crystal; symmetry; system; theory; remark; result
rutile stannic oxide; P42/mnm; titanium at an interstitial site; HSE06 hybrid DFT; -; free-to-bound emission linewidth at room temperature (hole capture in charge state +3) 0.68 eV
GeK4Se4; P-43n; germanium vacancy, on the 6c site with fractional coordinates (0.25, 0.5, 0); r²SCAN+rVV10 with HSE06 band edges; further charges may be stable; luminescence band width at room temperature for capture of an electron by the defect with charge +1 0.45 eV
Ba2GaInO5; Imma; nitrogen at the oxygen position, on the 4c site with fractional coordinates (0.25, 0.25, 0.25); r²SCAN with HSE06 band edges; -; luminescence band width at room temperature for capture of an electron by the defect with charge 0 0.59 eV
dicalcium aluminate; Ima2; nitrogen at the oxygen position, on the 8c site with fractional coordinates (0.14, 0.06, 0.48); HSE06 hybrid DFT; -; luminescence band width at room temperature for capture of an electron by the defect with charge 0 0.74 eV
YF3; P63/m; interstitial Li; r²SCAN with HSE06 band edges; further charges may be stable; free-to-bound emission linewidth at room temperature (hole capture in charge state 0) 0.77 eV
Ca2Ge7O16; P-4b2; nitrogen at the oxygen position, 8i site at (0.07, 0.86, 0.34); r²SCAN with HSE06 band edges; -; free-to-bound emission linewidth at room temperature (hole capture in charge state -1) 0.71 eV
AsGeSe; C2/m; phosphorus at the selenium position; r²SCAN+rVV10 with HSE06 band edges; -; free-to-bound emission linewidth at room temperature (hole capture in charge state -1) 0.21 eV
ZrMo2O8; C2/m; N on O's site, site 4i at 0.39 0 0.63; r²SCAN+rVV10 with HSE06 band edges; further charges may be stable; luminescence band width at room temperature for capture of an electron by the defect with charge 0 0.77 eV
monoclinic AlGaO3; -; gallium vacancy; r²SCAN with HSE06 band edges; -; luminescence band width at room temperature for capture of an electron by the defect with charge -2 0.76 eV
BaGeS4Si; P21/m; phosphorus at the silicon position; r²SCAN+rVV10 with HSE06 band edges; -; luminescence band width at room temperature for capture of an electron by the defect with charge 0 0.54 eV
Cd2SSe2Zn; Cmc21; zinc vacancy; r²SCAN+rVV10 with HSE06 band edges; further charges may be stable; luminescence band width at room temperature for capture of an electron by the defect with charge -1 0.35 eV
Mg3WN4; Pmn21; Pr on Mg's site, site 2a at 0 0.16 0; r²SCAN with HSE06 band edges; -; free-to-bound emission linewidth at room temperature (hole capture in charge state 0) 0.49 eV